{"formula": "Mg₂N₄WZn", "sg": "I4̄2m", "xc": "r²SCAN", "field gradient Vzz (Mg) [×10²¹ V/m²]": -0.58, "field gradient's asymmetry (Mg)": 0.00, "quadrupole coupling size (Mg) [MHz]": 2.78, "highest NQR line (Mg) [MHz]": 0.834, "field gradient Vzz (Zn) [×10²¹ V/m²]": 3.10, "field gradient's asymmetry (Zn)": 0.00}
{"formula": "Au₃Mn", "sg": "I4/mmm", "xc": "r²SCAN", "plasma frequency [eV]": 5.98, "rms Fermi velocity [×10⁵ m/s]": 8.19, "resistivity times mean free path [×10⁻¹⁶ Ω m²]": 11.7, "lowest plasma frequency [eV]": 5.80, "highest plasma frequency [eV]": 6.31, "resistivity times mean free path along best axis [×10⁻¹⁶ Ω m²]": 10.8}
{"formula": "Nb₄O₅", "sg": "P4₂/nmc", "xc": "r²SCAN", "rms displacement along one axis at 0 K (Nb) [Å]": 0.030, "rms displacement along one axis at 0 K (O) [Å]": 0.051}
{"formula": "NbPd₃/GaAs (100) contact", "xc": "r²SCAN", "interface energy [J/m²]": 0.57}